1. Ti2N2S (space group Cmc21): PET-MAD-S 1.6 (machine-learned potential) V/N 18.4 Å³ per atom
2. La2NiPdSi4 (space group Amm2): r2SCAN modulus of elasticity in shear 63.2 GPa, elastic modulus 160 GPa, Poisson's ratio 0.26, calculated density 6.12 g/cm^3, bulk modulus B 112 GPa, A^U 0.21
3. AuScS2 (space group R-3m), absolute temperature 300 K: r2SCAN frequency at which the normalised accumulated lattice thermal conductivity reaches 50% 42 cm-1, frequency at which the normalised accumulated lattice thermal conductivity reaches 90% 167 cm-1
4. Ta6NiRh5 (space group Immm): r2SCAN 5d-projected electron count per Ta site in the occupied bands 3.9, centroid of the occupied Ta 5d PDOS (EF = 0) -2.65 eV, 3d-projected electron count per Ni site in the occupied bands 8.8, centroid of the occupied Ni 3d PDOS (EF = 0) -2.14 eV, 4d-projected electron count per Rh site in the occupied bands 8.2, centroid of the occupied Rh 4d PDOS (EF = 0) -3.22 eV